{"compound": "PaRbS3", "space_group": "Pm-3m, cubic", "system": "W_Pa defect, under the most favorable growth conditions for the defect", "method": "r2SCAN+rVV10 with HSE06 band edges", "energy of defect formation with the Fermi level at the gap centre [eV]": 2.56}
{"compound": "F6PtRu", "space_group": "P312, trigonal", "system": "constrained to the NiRuF6 lattice", "method": "PBEsol", "magnetic moment per atom [μB per atom]": 0.0}
{"compound": "AcAsBaTe", "space_group": "R3m, rhombohedral", "method": "r2SCAN+rVV10", "hull distance [meV atom⁻¹]": 78, "cohesive energy of the solid [eV per atom]": 4.77, "mass density [g/cm3]": 6.23, "spin-orbit-corrected formation energy per atom [eV per atom]": -1.863}
{"compound": "In3S5Tl", "space_group": "C2/m, monoclinic", "method": "HSE06", "theoretical energy gap [eV]": 2.6}